Calculated properties

compound; functional; remark; result
Zr3N4(100) [Pnma]/TiS3(101) [P21/m] junction; r2SCAN+rVV10; -; "work of interfacial separation 1.32 J m-2; shortest interatomic distance across the interface 1.93 Å; dipole potential step across the interface -1.54 eV"
Rh(111)/Pt2Si(101) interface; r2SCAN+rVV10; this method failed its lab check; "work of separation (WoS) 3.40 J m-2; interfacial work of adhesion (bounded above by 2γ of the metal) 3.40 J m-2; contact angle 74 degrees"
Ba2ZnSb2(011) [Ibam]/MoS2(0001) [P63/mmc] junction; r2SCAN+rVV10; -; "work of interfacial separation 0.414 J m-2; shortest interatomic distance across the interface 2.59 Å; dipole potential step across the interface -0.775 eV"
R-3m LaSb5O12(10-14) on P2/c ScTaO4(110); r2SCAN+rVV10; -; "work of interfacial separation 1.10 J m-2; shortest interatomic distance across the interface 1.99 Å; dipole potential step across the interface 0.02 eV"
CaO2H2(0001) [P-3m1]/NiBr2(0001) [R-3m] junction; r2SCAN+rVV10; -; "work of interfacial separation 0.249 J m-2; shortest interatomic distance across the interface 2.94 Å; dipole potential step across the interface -0.237 eV"
Pm-3m YB6(110) on C2/c Pd5B2(11-1); r2SCAN+rVV10; -; "work of interfacial separation 2.97 J m-2; shortest interatomic distance across the interface 1.83 Å; work function difference (YB6 minus Pd5B2) 0.606 eV"
W(110) on HfO2(111) (baddeleyite structure); r2SCAN+rVV10; this method failed a lab check: a work of adhesion's change between two substrates; "work of separation (WoS) 1.75 J m-2; interfacial work of adhesion (bounded above by 2γ of the metal) 1.75 J m-2; contact angle 124 degrees"
Cmcm ZrSi(111) on C2/m CuAl(11-2); r2SCAN+rVV10; -; "work of interfacial separation 2.60 J m-2; shortest interatomic distance across the interface 2.32 Å; work function difference (ZrSi minus CuAl) -0.25 eV"
P21/c Ag2SiS3(001) on Pm-3m BaZrO3(100); r2SCAN+rVV10; -; "work of interfacial separation 0.69 J m-2; shortest interatomic distance across the interface 2.46 Å; dipole potential step across the interface 1.39 eV"
Mg(0001) [P63/mmc]/BAs(110) [F-43m] junction; r2SCAN+rVV10; this method failed a lab check: work of separation; work of interfacial separation 1.67 J m-2
RbLaS2(10-14) [R-3m]/Cs2S3(110) [Cmc21] junction; r2SCAN+rVV10; -; "work of interfacial separation 0.26 J m-2; shortest interatomic distance across the interface 3.08 Å; dipole potential step across the interface 0.44 eV"
Sc2C(0001) [P-3m1]/CuAl2(101) [I4/mcm] junction; r2SCAN+rVV10; -; "work of interfacial separation 2.76 J m-2; shortest interatomic distance across the interface 2.69 Å; work function difference (Sc2C minus CuAl2) -0.526 eV"
MoSe2(0001) [P63/mmc]/BP(111)B [F-43m] junction; r2SCAN+rVV10; -; "work of interfacial separation 0.47 J m-2; shortest interatomic distance across the interface 3.41 Å; dipole potential step across the interface -0.58 eV"
BaSiF6(10-10) [R-3m]/RbHgF3(100) [Pm-3m] junction; r2SCAN+rVV10; -; "work of interfacial separation 0.49 J m-2; shortest interatomic distance across the interface 2.34 Å; dipole potential step across the interface 1.07 eV"
CdS(110) [F-43m]/ZrO2(110) [Pca21] junction; r2SCAN+rVV10; -; "work of interfacial separation 0.89 J m-2; shortest interatomic distance across the interface 2.18 Å; dipole potential step across the interface 1.02 eV"
Pm-3m ZrRu(110) on P-3m1 HfS2(0001); r2SCAN+rVV10; this method failed a lab check: work of separation; work of interfacial separation 1.85 J m-2